First-principles data

Calculations on the monoclinic ZrYSe$_{3}$ (010) surface [P2$_{1}$/m] (3.8 Å slab) with r2SCAN yield an E$_{vac}$ − E$_{VBM}$ of 4.42 eV.